First-principles data

Formula & Symmetry & Theory & Rms displacement at 298 K (In, c) [Å] & Rms displacement at 298 K (In, perpendicular to c) [Å] & Rms displacement at 298 K (Ga, c) [Å] & Rms displacement at 298 K (Ga, perpendicular to c) [Å] & Rms displacement at 298 K (As, c) [Å] & Rms displacement at 298 K (As, perpendicular to c) [Å] \\
\hline
In2GaAs3 & I-4m2 & r2SCAN+rVV10 & 0.106 & 0.107 & 0.102 & 0.099 & 0.096 & 0.096 \\